1. Na2MnF4 (Fmmm): PBEsol+U largest on-site spin moment 4.410 Bohr magnetons
2. Na₂FeRuO₆ (R-3): PBEsol mean atomic volume 10.1 A^3/atom
3. CsGaS₃ (P2₁/c), at 300 K: r²SCAN+rVV10 lattice thermal conductivity along the a axis 0.46 W/(m·K), b-axis lattice thermal conductivity 0.47 W/(m·K), lattice thermal conductivity along the c axis 0.82 W/(m·K)
4. Rb₂ZnPdF₆ (Fm-3m): r2SCAN m_e* (DOS) 2.5 m_e, CB effective density of states at 300 K 1e+20 cm^-3, CB1–CB2 separation within the CBM spin channel 0.26 eV, hole effective mass m_p* 1.2 m_e, DOS effective mass m*_DOS (holes) 2.6 m_e, hole effective density of states (Nv) at 300 K 1e+20 cm^-3
5. Zn₆SSeTe₄ (P3m1): PET-MAD-S 1.6 (machine-learned potential) min. optical phonon freq. at Γ (imag. as negative) 29.16 1/cm, directionally averaged lattice thermal conductivity κ_L at 300 K 8.490 W/(m·K), phonon thermal conductivity κ_ph in the plane normal to c at 300 K 9.142 W/(m·K), phonon thermal conductivity along the c-axis at 300 K 7.184 W/(m·K), average κ_L at 300 K (isotopically pure) 8.754 W/(m·K)
6. WSe₂(0001) [P6₃/mmc]/InP(111)B [F-43m] interface, coincidence cell 2: r²SCAN+rVV10 work of separation 0.356 J m⁻², minimum distance across the interface d_min 3.08 Å, interface dipole -0.528 eV
7. Cs₃Ce₂YS₆ (C2/m): r²SCAN+rVV10 electron band mass 0.63 m_e
8. Cd₃Zn₂Se₄Te (R3m): r2SCAN elastic Debye temperature θ_D 201.9 K
9. CsBBr4 (Cmcm): r²SCAN+rVV10 electron effective mass along the b axis 1.5 m_e, electron m* (∥ a) 2.1 m_e, electron effective mass m_e* along the c direction 2.5 m_e
10. H2Te2O3F4 (Fdd2): r²SCAN+rVV10 shortest H–O bond length 0.99 Å, shortest H–F bond length 1.61 Å, shortest Te–O bond length 1.90 Å, shortest Te–F bond length 1.96 Å
11. YInTeS (R3m): r²SCAN+rVV10 and r²SCAN largest longitudinal piezoelectric stress constant 0.81 C/m², largest longitudinal piezoelectric charge coefficient 14.8 pC/N, maximum shear piezoelectric charge constant 27.9 pC/N, abs(d_h) 19.5 pC/N, maximum longitudinal piezoelectric voltage coefficient g_33* 72.5 mV m/N, maximum thickness-mode electromechanical coupling coefficient k_t² 6.0 %
12. NaDyTe₂ (R-3m): r²SCAN+rVV10 (remark: 4f levels left out) E_above_hull 0.0 meV atom⁻¹, density ρ 5.92 g cm⁻³, ΔE_f with SOC -1.554 eV atom⁻¹
13. CsNpS2 (P63/mmc): r²SCAN+rVV10 net magnetic moment μ 1.00 μB per atom
14. Be₂Zn₄Se₄STe (P1): r2SCAN electron band mass 0.21 m_e
15. Y₃Ag₈, (001)-cut slab, about 11 Å thick ({210} on the underlying cubic axes): HSE12s calculated energy gap 0.00 eV
16. Ag₅Zn₄Ga (P4/mmm): r2SCAN volume-normalised absorption cross-section of a small spherical particle in water over 400–700 nm 15 μm²/μm³, volume-normalised absorption cross-section of a small spherical particle in water over 700–1350 nm 2.2 μm²/μm³
17. TiTaIrPt (I-4m2): r2SCAN logarithmic volume derivative of the magnetic moment 15.2, bulk modulus B 249 GPa
18. C₇H₄EuO₅P (Pna2₁): r²SCAN+rVV10 magnetization 0.35 T
19. Nb₂Co₂Ir (P4/mbm): r2SCAN mean atoms-in-molecules (AIM) basin volume for Nb 12.6 Å^3, mean atoms-in-molecules (AIM) basin volume for Co 12.6 Å^3, mean atoms-in-molecules (AIM) basin volume for Ir 20.2 Å^3
20. ordered CdTe₀.₇₅Se₀.₂₅ (P-43m), Se antisite on the Cd site (Se_Cd): r²SCAN+rVV10 with HSE06 band edges unpaired-spin count for q = +1 1, unpaired-spin count for q = 0 0.00, unpaired-spin count for q = -2 0.00
21. ZrSn₂S₄Se₂ (Cm), +2.4% uniaxial strain along [010], other dimensions held: CAM-B3LYP calculated energy gap 3.97 eV
22. NaPu₂F₉ (Cc): r²SCAN+U Pu 6d orbital occupancy per atom 1.1, centroid of the occupied Pu 6d PDOS (E_VBM = 0) -3.56 eV, Pu 5f orbital occupancy per atom 4.5, centroid of the occupied Pu 5f PDOS (E_VBM = 0) -1.06 eV, F 2p orbital occupancy per atom 5.5, centroid of the occupied F 2p PDOS (E_VBM = 0) -2.40 eV
23. ScCuGe (P-62m): HSE06+SOC undoped electrical conductivity over relaxation time along the a axis at 300 K 44 ×10¹⁸ per Ω m s, undoped electrical conductivity over relaxation time along the a axis at 600 K 44 ×10¹⁸ per Ω m s, undoped electrical conductivity over relaxation time along the a axis at 900 K 45 ×10¹⁸ per Ω m s, intrinsic electrical conductivity in the c direction divided by the relaxation time at 300 K 120 ×10¹⁸ per Ω m s, intrinsic electrical conductivity in the c direction divided by the relaxation time at 600 K 120 ×10¹⁸ per Ω m s, intrinsic electrical conductivity in the c direction divided by the relaxation time at 900 K 120 ×10¹⁸ per Ω m s
24. NaAcOsO₆ (P312): r2SCAN ab-plane effective electron mass 1.5 m_e, electron effective mass m_e* along the c direction 0.82 m_e
25. GeTe(100) [Fm-3m] on top of BN(0001) [P6₃/mmc]: r²SCAN+rVV10 with HSE06 band edges VBO (film relative to the substrate) 2.55 eV, CBO (film relative to the substrate) -2.69 eV
26. CsKAgBr3 (P21/m): r²SCAN+rVV10 formation energy per atom -1.46 eV atom⁻¹
27. BaPbO₃ (Imma): r2SCAN elastic tensor component C44 50.9 GPa, elastic tensor component C55 23.7 GPa, elastic tensor component C66 21.5 GPa
28. Mn₄CuZnN₂ (Amm2): r2SCAN Mn 3d orbital occupancy per atom 5.5, E_F-referenced center of mass of the occupied Mn 3d partial DOS -3.19 eV, Cu 3d orbital occupancy per atom 9.7, E_F-referenced center of mass of the occupied Cu 3d partial DOS -2.94 eV, Zn 3d orbital occupancy per atom 10, E_F-referenced center of mass of the occupied Zn 3d partial DOS -7.49 eV
29. BaPdF₄ (Fddd): HSE06 calculated energy gap 3.50 eV
30. Tl₂(HF₂)F (Immm): r²SCAN+rVV10 V_zz(H) 0.78 ×10²¹ V/m², asymmetry parameter η of the H EFG tensor 0.01, size of the H NMR quadrupolar coupling C_Q 0.054 MHz, highest-frequency H NQR line 0.041 MHz
31. VAl13 (C2/m): r2SCAN elastic tensor component C46 12.7 GPa
32. Cu₂As (P4/nmm): r2SCAN (remark: without LO-TO splitting) highest optical phonon frequency at Γ 229 1/cm